DFT results

* Rb3NaCu2F9 (space group P-3m1): r²SCAN conduction-band effective mass 24.00 m0
* Na6Ge2Se7 (space group C2/c): r2SCAN+rVV10 conduction-band effective mass 0.40 m0
* KGdO2 (space group R-3m): r²SCAN conduction-band effective mass 0.80 m0
* K2PbMnBr6 (space group R-3): r2SCAN+U+rVV10 conduction-band effective mass 1.10 m0
* YCu3Co4O12 (space group Im-3): r2SCAN+U conduction-band effective mass 2.30 m0
* C7H4FO5PZn2 (space group P2_1/c): r2SCAN+rVV10 conduction-band effective mass 11.00 m0
* Bi2Se3 (space group C2/m): r2SCAN+rVV10 conduction-band effective mass 0.21 m0 [measured: Bi2Se3 (R-3m): electron mass 0.155 m_e]
* Na4NpS5 (space group I4/m): r²SCAN conduction-band effective mass 3.40 m0
* NaS3 (space group P21/c): r²SCAN conduction-band effective mass 0.75 m0
* Ca2ZrO4 (space group Pbam): r2SCAN+D3(BJ)-ATM conduction-band effective mass 0.96 m0
* xanthoconite Ag3AsS3: r²SCAN conduction-band effective mass 1.50 m0
* Tl5NbS4Cl2 (space group Amm2): r2SCAN+rVV10 conduction-band effective mass 1.50 m0
* CsNaAg2Te2 (space group P-3m1): PBEsol conduction-band effective mass 0.08 m0
* C14H8N6O2 (space group P2_1/c): r2SCAN+rVV10 conduction-band effective mass 7.10 m0
* TiGeO4 (space group I4_1/amd), using the ZrGeO4 cell parameters: HSE06 conduction-band effective mass 2.62 m0
* Sr2Ru3O8 (space group C2/m): r²SCAN conduction-band effective mass 8.80 m0